Simulation summary

Co₃NiGa₄ [P4/mmm, tetragonal]
functional: r2SCAN
Co 3d PDOS at E_F (states/eV/Co atom): 0.51
Ni 3d PDOS at E_F (states/eV/Ni atom): 0.47
Ga 4s PDOS at E_F (states/eV/Ga atom): 0.020
Ga 4p PDOS at E_F (states/eV/Ga atom): 0.15

Ti₃PdC [I4/mcm, tetragonal]
functional: r2SCAN
enthalpy of formation: -0.69 eV per atom

CaAu4Al [Cmcm]
functional: r2SCAN
reflectivity (450 nm): 73 %
reflectivity (550 nm): 78 %
reflectivity (633 nm): 79 %
reflectivity (650 nm): 80 %

ScCoNiP₂ [I4̄m2, tetragonal]
functional: r2SCAN
logarithmic volume derivative of the magnetic moment: 1.48
K: 168 GPa

VNi6 [R-3m]
functional: r2SCAN
mean atomic volume: 10.7 Å^3/atom

Ba5Si2N6 [P212121], interstitial N, in equilibrium with the phases into which the crystal would decompose
functional: r²SCAN with HSE06 band edges
E_f(q = -1, E_F = E_VBM): 3.14 eV
E_f(q = -2, E_F = E_VBM): 5.84 eV

Zn₃Sn₂O₇ [Cmc2₁, orthorhombic], T = 600 K
functional: r2SCAN
50% quantile of the κ_L-weighted phonon frequency distribution for a 100 nm grain size: 67 cm^-1
90% quantile of the κ_L-weighted phonon frequency distribution for a 100 nm grain size: 236 cm^-1

MgZn4Se4Te [Imm2]
functional: PBEsol
enthalpy of formation: -0.69 eV per atom